Calculated properties

formula & symmetry & theory & result \\
\hline
orthorhombic Hf$_5$SnSe$_{12}$ & F222, No. 22 & PBEsol & volume of the unit cell 1810 Å³; number of formula units Z 4 \\
orthorhombic KNaLa$_2$O$_4$ & Pmma, No. 51 & r2SCAN & unit-cell volume (16 atoms) 283.5 Å³ \\
triclinic Rb$_2$InBiBr$_4$Cl$_2$ & P1, No. 1 & PBEsol & cell volume 371.1 Å³; number of formula units Z 1 \\
BeO2 & Pa-3 & MACE-MPA-0 (machine-learned potential) & unit-cell volume 86.62 Å³; number of formula units Z 4; volume per atom 7.218 Å³ \\
hexagonal ScAgGe & P-6m2, No. 187 & r2SCAN & unit-cell volume 112.5 Å³; number of atoms in the cell 6 \\
orthorhombic BaEr$_2$PdO$_5$ & Immm, No. 71 & PET-OMat-S (machine-learned potential) & volume of the unit cell 264.4 Å³; number of atoms in the cell 18 \\
monoclinic TaNb$_2$Pd$_8$ & C2/m, No. 12 & r2SCAN & volume of the unit cell (22 atoms) 341.4 Å³; volume per atom 15.52 Å³ \\
orthorhombic RbAuTe & Pmma, No. 51 & r2SCAN & volume of the conventional unit cell 236.6 Å³; number of atoms in the cell 6 \\